DFT results

| Formula | Symmetry | System | Method | Energy relative to the unstrained structure [meV/atom] | Shear component of the stress tensor [GPa] |
|---|---|---|---|---|---|
| InAl3BAs5 | R3m | +0.75% shear strain between [11-20] and [1-100] | MACE-MPA-0 (machine-learned potential) | 0.124 | 0.232 |